DFT results

rSCAN run on monoclinic ordered Ta0.5Nb0.5N in Pc finished: NbN–TaN mixing energy (I41md endmembers as reference) = -0.923 meV atom⁻¹